According to r2SCAN+D3(BJ)-ATM+SOC, Cu2SbAsS8 (space group C2) has a unit cell volume (24 atoms) of 603.4 Å³. At the r2SCAN+rVV10 level, AsBe2Li2Si (space group P4mm) shows a unit cell volume of 83.70 Å³ and a number of atoms in the cell of 6. According to r2SCAN, CaCu3Ir4O12 (space group Im-3) has a unit cell volume of 414.8 Å³ and a number of atoms in the cell of 40. At the PET-OMat-S (machine-learned potential) level, Ga3Ti2 (space group P4/m) shows a unit cell volume (10 atoms) of 158.6 Å³ and a volume per atom of 15.86 Å³. At the rVV10 level, AlCl2InO2 (space group Pmm2) shows a unit cell volume (6 atoms) of 104.7 Å³. At the r2SCAN level, YPt9Ga2 (space group P4/mmm) shows a unit cell volume (12 atoms) of 188.4 Å³. At the SevenNet-0 (machine-learned potential) level, Co2Ge (space group Pnma) shows a unit cell volume of 140.5 Å³ and a number of atoms in the cell of 12. At the r2SCAN level, BaNpO8P2 (space group C2/c) shows a unit cell volume of 631.7 Å³ and a number of atoms in the cell of 48. At the PBE level, AgGeN (space group P63mc) shows a unit cell volume of 87.84 Å³ and a number of formula units Z of 2. At the PBEsol level, cubic MoO6Sr2Zn shows a unit cell volume (Z = 4) of 492.9 Å³ and a volume per atom of 12.32 Å³. According to r2SCAN+D3(BJ)+SOC, Pd3S3Se2Te (space group Cm) has a unit cell volume (Z = 2) of 342.9 Å³ and a volume per atom of 19.05 Å³. According to PBEsol, Cu2S5Sr2U (space group C2/m) has a unit cell volume (20 atoms) of 412.9 Å³.